Q: What does r2SCAN+rVV10 give for tetragonal Cs2TlHCl6 (No. 107)?
A: The VB1–VB2 splitting is 0.13 eV.

Q: What does r2SCAN+rVV10 give for tetragonal Mg2(SO4)S (No. 141)?
A: The calculated density is 2.28 g/cc, the decomposition energy (negative if stable) is 311 meV per atom and the cohesive energy is 4.43 eV atom⁻¹.